| formula | space group | system | functional | ħω_max [meV] |
|---|---|---|---|---|
| RhHf₂N₂ | I4/mmm, #139 | - | r2SCAN meta-GGA | 83 |
| YCoC₂ | Amm2, #38 | - | r2SCAN meta-GGA | 160 |
| ZrTaC₂ | R3̄m, #166 | - | PBEsol + SOC | 86 |
| Sc3As2Te | I4/mmm | - | PBEsol + SOC | 35 |
| Ti₃Se | Cmcm, #63 | - | r2SCAN meta-GGA | 38 |
| Zr₃Al₂ | P4₂/mnm, #136 | - | r2SCAN meta-GGA | 49 |
| GaAl₃As₄ | P4̄3m, #215 | holes | PBEsol on HSE06 bands + SOC | 48 |
| ZrPtGa | P6̄2c, #190 | - | r2SCAN meta-GGA | 30 |
| SrAg2 | Imma | - | r2SCAN meta-GGA | 18 |
| B19 WIr | Pmma, #51 | - | r2SCAN meta-GGA | 27 |
| La₁₂Ni₆Zn | Im3̄, #204 | - | r2SCAN meta-GGA | 20 |
| Ba3Al2Sn2 | Immm | - | r2SCAN meta-GGA | 46 |
| TmPt₂Sn | P6₃/mmc, #194 | - | r2SCAN meta-GGA | 24 |